1. Cr15Sb (space group Cm), middle pair: r2SCAN+rVV10 electronic density of states near the Fermi level (within about 0.4 eV) 0.893 states/eV per atom
2. orthorhombic SnTiAgS4 (space group Imma): HSE06 hybrid DFT calculated minimum direct band gap 0.91 eV
3. trigonal PdNiSr6 (space group P-31c): r2SCAN meta-GGA magnetic moment 0.0 μB per atom
4. AuB3 (space group P-6m2): r2SCAN meta-GGA cell volume per atom 9 Å3/atom
5. oxygen substituting for arsenic at the Au(001)/GaAs(001) interface, 1.56×10¹⁴ atoms/cm²: HSE06 hybrid DFT (remark: an idealized interface; the same calculation in r2SCAN failed its lab check on Si and Ge) n-type Schottky barrier Φ_Bn 0.56 eV, p-type SBH 0.79 eV
6. B2 CdO: r2SCAN meta-GGA plasma frequency 1.11 eV, square root of the mean-square Fermi velocity 2.87 ×10⁵ m/s, λ × ρ_0 218 ×10⁻¹⁶ Ω m²
7. rhombohedral Al6Ge5 (space group R-3c): r2SCAN meta-GGA G 50.1 GPa, elastic modulus (E) 123 GPa, Poisson ratio 0.22, theoretical density 3.95 g/cm3, K 73.8 GPa, universal anisotropy index A^U 0.16
8. orthorhombic Y2LaSe4 (space group Cmcm): r2SCAN+rVV10 ⟨ε_2^inter⟩ (800–2500 nm) 7.3
9. monoclinic C6H4N4O3Zn (space group P2_1/c), v_H defect, crystallographic site 4e, x/a = 0.47, y/b = 0.63, z/c = 0.23: r2SCAN+rVV10 with HSE06 band edges (remark: further charges may be stable) number of unpaired spins in charge state +1 0.00, number of unpaired spins in charge state 0 1, number of unpaired spins in charge state -1 0.00
10. triclinic C20H20I3N4O2Re (space group P-1): r2SCAN+rVV10 energy above the hull (EAH) 229 meV atom⁻¹, E_coh per atom 4.88 eV/atom, theoretical density 2.43 g/cm3, formation energy per atom including spin-orbit coupling -0.117 eV/atom
11. Ba2Ir3O9 (space group I23), dilute Co solute: r2SCAN meta-GGA (remark: it replaces Ir) dissolution energy at saturation 0.99 eV, solute relaxation volume -4.7 Å³ per solute atom
12. rhombohedral MoCrF6 (space group R-3), for T = 300 K: r2SCAN+U κ_L ∥ a (within one 100 nm grain) 6.8 W/(m K), grain-interior phonon thermal conductivity parallel to b at 100 nm grain size 6.8 W/(m K), lattice contribution to the thermal conductivity along c within one grain of size 100 nm 9.7 W/(m K)
13. FrNiO2 (space group C2/m): r2SCAN+U cell volume per atom 23 Å3/atom
14. rhombohedral β-CuSCN, conduction-band electrons: r2SCAN + spin-orbit coupling peak thermoelectric power factor per relaxation time at 300 K 31 ×10¹⁰ W/(m K² s), peak thermoelectric power factor per relaxation time at 600 K 67 ×10¹⁰ W/(m K² s), peak thermoelectric power factor per relaxation time at 900 K 89 ×10¹⁰ W/(m K² s)
15. SrIr3GaAl2 (space group P4/nmm): HSE06 hybrid DFT calculated energy gap 0.0 eV
16. triclinic W2CuBiO8 (space group P-1), O_i defect: HSE06 hybrid DFT (remark: further charges may be stable) (-/2-) double acceptor level above the valence band 0.79 eV, (-/2-) double acceptor level below the conduction band 1.56 eV
17. RbIn2AcBr6 (space group R3): r2SCAN+rVV10 shifted to the HSE06 gap direct absorption edge (α = 1 μm⁻¹) 4.10 eV, calculated blueshift of the absorption onset from the bandgap 0.18 eV, direct absorption edge (α = 10 μm⁻¹) 4.14 eV, direct contribution to the absorption coefficient at 589 nm 0.00 per μm, ideal solar cell efficiency for a 0.5 μm thick absorber with direct absorption only 0.0 %
18. GaAs, Mg_Ga–Ga_As pair: HSE06 hybrid DFT (3+/0) transition level above the valence band 0.02 eV, (3+/0) transition level below the conduction band 1.33 eV, acceptor ionization energy (0/-) 0.26 eV, (0/-) acceptor level below the conduction band 1.08 eV, (-/2-) double acceptor level above the valence band 1.29 eV, (-/2-) double acceptor level below the conduction band 0.05 eV
19. monoclinic C6H6N2O2 (space group P2_1/c): r2SCAN+rVV10 shifted to the HSE06 gap calculated blueshift of the absorption onset from the bandgap 0.13 eV, direct absorption edge (α = 10 μm⁻¹) 2.83 eV, direct contribution to the absorption coefficient at 589 nm 0.00 per μm, ideal solar cell efficiency for a 0.5 μm thick absorber with direct absorption only 17.3 %
20. tetragonal Pd2Mg9La (space group I4_1/amd): r2SCAN meta-GGA L* 86, CIELAB a* 1, yellowness (b*) 8, CIE 1976 a,b chroma 9
21. tetragonal RhRu3La2Si4 (space group P-4m2): r2SCAN meta-GGA electric field gradient V_zz at La -16.2 ×10²¹ V/m², η of the EFG at La 0.07, La quadrupolar coupling constant C_Q (absolute value) 80.6 MHz, La NQR frequency ν_NQR (highest line) 17.3 MHz, electric field gradient V_zz at Rh 0.76 ×10²¹ V/m², η of the EFG at Rh 0.00
22. Bi2Ge3O9 (space group P63/m): r2SCAN meta-GGA rate of change of the band gap with pressure -17.5 meV/GPa, calculated volume deformation potential of the band gap a_V 0.87 eV, calculated direct band gap deformation potential ∂E_g,dir/∂ln V 0.87 eV, K 49.9 GPa
23. triclinic Sn2Hg3Ag4Se9 (space group P1), mobile holes (h⁺): HSE06 + spin-orbit coupling Seebeck coefficient (1e+18 cm⁻³ doping, 600 K) 626 uV/K, Seebeck coefficient (1e+19 cm⁻³ doping, 600 K) 430 uV/K, Seebeck coefficient (1e+20 cm⁻³ doping, 600 K) 246 uV/K, Seebeck coefficient (1e+21 cm⁻³ doping, 600 K) 108 uV/K
24. KNdSiS4 (space group P21): r2SCAN meta-GGA (remark: signs depend on the cell's orientation) d22 coefficient for second-harmonic generation 2.77 pm/V, d16 coefficient for second-harmonic generation -1.79 pm/V, d23 coefficient for second-harmonic generation -1.51 pm/V, d14 coefficient for second-harmonic generation 0.51 pm/V
25. orthorhombic BiAgSCl2 (space group Cmcm), v_Cl defect, at the defect's most favorable μ limit: r2SCAN with HSE06 band edges (remark: further charges may be stable) formation energy with the Fermi level at midgap 0.26 eV
26. BaCuV2O7 (space group Pnma): r2SCAN+U barium 5p occupation number per atom 5.9, centre of gravity of the occupied Ba 5p states with respect to the top of the valence band -10.42 eV, copper 3d occupation number per atom 9.1, centre of gravity of the occupied Cu 3d states with respect to the top of the valence band -3.13 eV, vanadium 3d occupation number per atom 2.9, centre of gravity of the occupied V 3d states with respect to the top of the valence band -3.27 eV
27. rhombohedral Ni3Se4 (space group R-3m): r2SCAN+rVV10 Im ε_inter at ħω = 0.5 eV 44, Im ε_inter at ħω = 0.75 eV 61, Im ε_inter at ħω = 1 eV 46, Im ε_inter at ħω = 1.25 eV 44, Im ε_inter at ħω = 1.5 eV 31, Im ε_inter at ħω = 2 eV 16
28. P-6m2 WN(0001) on P2/c GdTaO4(001): r2SCAN+rVV10 smallest cross-interface atomic separation 1.96 Å, interfacial dipole energy 0.611 eV
29. rhombohedral ordered Ga0.25Al1.75O3 (space group R-3), Al_i defect: DD-RSH-CAM (remark: further charges may be stable) relaxation energy for hole capture in charge state +2 2.83 eV, average phonon energy for hole capture in charge state +2 55 meV, lower bound to the Huang-Rhys S factor for hole capture at a centre in charge state +2 51.3, classical hole capture barrier from the configuration coordinate diagram (initial charge +2) 1.80 eV, emission peak energy for radiative hole capture in charge state +2 4.52 eV
30. orthorhombic W2NaO2Br6 (space group Imm2): r2SCAN+U+rVV10 DOS at the Fermi level 0.098 per eV per atom
31. cubic ordered Ta0.5Nb0.5 (space group Fd-3m): PET-OMat-S (machine-learned potential) lowest Γ-point phonon frequency excluding acoustic modes (imaginary reported as negative) 122.8 cm^-1
32. BiRuSe (space group P21/c), Bi vacancy, in the growth that favours it most: r2SCAN with HSE06 band edges formation energy with the Fermi level at midgap 2.60 eV